## tetragonal ScVP [P4/nmm]
r²SCAN results
imaginary part of the interband dielectric function at 3 eV: 18
imaginary part of the interband dielectric function at 5 eV: 7.8

## tetragonal Ba2Pd4AgSn3 [P-4m2]
r²SCAN results
imaginary part of the interband dielectric function at 0.5 eV: 73
imaginary part of the interband dielectric function at 0.75 eV: 45
imaginary part of the interband dielectric function at 1 eV: 23
imaginary part of the interband dielectric function at 1.25 eV: 19
imaginary part of the interband dielectric function at 1.5 eV: 14
imaginary part of the interband dielectric function at 2 eV: 8.5

## cubic NbCrMnAl [F-43m]
r²SCAN results
imaginary part of the interband dielectric function at 3 eV: 26
imaginary part of the interband dielectric function at 5 eV: 9.0

## Y4Te7 [P-42m]
r²SCAN+rVV10 results
imaginary part of the interband dielectric function at 3 eV: 10
imaginary part of the interband dielectric function at 5 eV: 12

## TiSnBi [Fddd]
r²SCAN results
imaginary part of the interband dielectric function at 0.5 eV: 72
imaginary part of the interband dielectric function at 0.75 eV: 54
imaginary part of the interband dielectric function at 1 eV: 41
imaginary part of the interband dielectric function at 1.25 eV: 39
imaginary part of the interband dielectric function at 1.5 eV: 33
imaginary part of the interband dielectric function at 2 eV: 25

## MgZr4InN2 [P-6m2]
r²SCAN results
imaginary part of the interband dielectric function at 3 eV: 12
imaginary part of the interband dielectric function at 5 eV: 8.5

## monoclinic Ca2PdBi2 [C2/m]
r²SCAN+rVV10 results
imaginary part of the interband dielectric function at 3 eV: 12
imaginary part of the interband dielectric function at 5 eV: 6.3

## TaRh3Al2 [P4/mmm]
r²SCAN results
imaginary part of the interband dielectric function at 0.5 eV: 19
imaginary part of the interband dielectric function at 0.75 eV: 19
imaginary part of the interband dielectric function at 1 eV: 20
imaginary part of the interband dielectric function at 1.25 eV: 23
imaginary part of the interband dielectric function at 1.5 eV: 26
imaginary part of the interband dielectric function at 2 eV: 20

## CrRhO4 [I41md]
r²SCAN+U results
imaginary part of the interband dielectric function at 3 eV: 5.9
imaginary part of the interband dielectric function at 5 eV: 8.4

## hexagonal Zr6GaSb2 [P-62m]
r²SCAN results
imaginary part of the interband dielectric function at 3 eV: 16
imaginary part of the interband dielectric function at 5 eV: 7.2

## orthorhombic Y2Ni2SiC [Immm]
r²SCAN results
imaginary part of the interband dielectric function at 3 eV: 9.0
imaginary part of the interband dielectric function at 5 eV: 8.6

## tetragonal Mg4CuZn [I422]
r²SCAN results
imaginary part of the interband dielectric function at 0.5 eV: 94
imaginary part of the interband dielectric function at 0.75 eV: 82
imaginary part of the interband dielectric function at 1 eV: 87
imaginary part of the interband dielectric function at 1.25 eV: 46
imaginary part of the interband dielectric function at 1.5 eV: 24
imaginary part of the interband dielectric function at 2 eV: 12

## orthorhombic Pa3B2C4 [Immm]
r²SCAN results
imaginary part of the interband dielectric function at 0.5 eV: 35
imaginary part of the interband dielectric function at 0.75 eV: 28
imaginary part of the interband dielectric function at 1 eV: 17
imaginary part of the interband dielectric function at 1.25 eV: 15
imaginary part of the interband dielectric function at 1.5 eV: 16
imaginary part of the interband dielectric function at 2 eV: 17

## hexagonal La3CuAl3Ge2 [P-62m]
r²SCAN results
imaginary part of the interband dielectric function at 3 eV: 16
imaginary part of the interband dielectric function at 5 eV: 6.8

## hexagonal LaCuSi [P6_3/mmc]
r²SCAN results
imaginary part of the interband dielectric function at 0.5 eV: 12
imaginary part of the interband dielectric function at 0.75 eV: 28
imaginary part of the interband dielectric function at 1 eV: 33
imaginary part of the interband dielectric function at 1.25 eV: 28
imaginary part of the interband dielectric function at 1.5 eV: 18
imaginary part of the interband dielectric function at 2 eV: 13

## orthorhombic LaPt3Ge [Cmcm]
r²SCAN results
imaginary part of the interband dielectric function at 3 eV: 15
imaginary part of the interband dielectric function at 5 eV: 7.4

## cubic La3PbC [Pm-3m]
r²SCAN results
imaginary part of the interband dielectric function at 3 eV: 15
imaginary part of the interband dielectric function at 5 eV: 8.6

## CrIrAl2 [Fm-3m]
r²SCAN results
imaginary part of the interband dielectric function at 3 eV: 13
imaginary part of the interband dielectric function at 5 eV: 8.0

## orthorhombic CaLa5Ag6 [Cmmm]
r²SCAN results
imaginary part of the interband dielectric function at 0.5 eV: 61
imaginary part of the interband dielectric function at 0.75 eV: 38
imaginary part of the interband dielectric function at 1 eV: 25
imaginary part of the interband dielectric function at 1.25 eV: 16
imaginary part of the interband dielectric function at 1.5 eV: 11
imaginary part of the interband dielectric function at 2 eV: 11

## tetragonal La3GeN [P4/mbm]
r²SCAN+rVV10 results
imaginary part of the interband dielectric function at 3 eV: 13
imaginary part of the interband dielectric function at 5 eV: 7.0

## rhombohedral Cu4Zn3Ga2 [R-3m]
r²SCAN results
imaginary part of the interband dielectric function at 0.5 eV: 61
imaginary part of the interband dielectric function at 0.75 eV: 39
imaginary part of the interband dielectric function at 1 eV: 32
imaginary part of the interband dielectric function at 1.25 eV: 13
imaginary part of the interband dielectric function at 1.5 eV: 9.7
imaginary part of the interband dielectric function at 2 eV: 13

## tetragonal Au2CuAl [I-4m2]
r²SCAN results
imaginary part of the interband dielectric function at 0.5 eV: 43
imaginary part of the interband dielectric function at 0.75 eV: 44
imaginary part of the interband dielectric function at 1 eV: 20
imaginary part of the interband dielectric function at 1.25 eV: 29
imaginary part of the interband dielectric function at 1.5 eV: 33
imaginary part of the interband dielectric function at 2 eV: 18

## orthorhombic VNi6Zn5 [Cmmm]
r²SCAN results
imaginary part of the interband dielectric function at 0.5 eV: 75
imaginary part of the interband dielectric function at 0.75 eV: 35
imaginary part of the interband dielectric function at 1 eV: 29
imaginary part of the interband dielectric function at 1.25 eV: 36
imaginary part of the interband dielectric function at 1.5 eV: 37
imaginary part of the interband dielectric function at 2 eV: 27

## monoclinic LaRuZn2 [C2/c]
r²SCAN results
imaginary part of the interband dielectric function at 3 eV: 15
imaginary part of the interband dielectric function at 5 eV: 8.1